{"compound": "Ti3NbNiCu3", "space_group": "Pmm2, No. 25", "method": "SevenNet-0 (machine-learned potential)", "cell volume (Z = 1) [Å³]": 115.1}
{"compound": "Hf4Nb4ZnIn", "space_group": "Cmmm, No. 65", "method": "HSE12+SOC", "unit cell volume [Å³]": 395.0, "number of formula units Z": 2}
{"compound": "Al2BiSbO8", "space_group": "Immm, No. 71", "method": "r2SCAN", "unit cell volume [Å³]": 255.9, "number of atoms in the cell": 24}
{"compound": "Mn4GaGe3", "space_group": "R3, No. 146", "method": "r2SCAN", "unit cell volume (hexagonal axes, Z = 3) [Å³]": 347.0}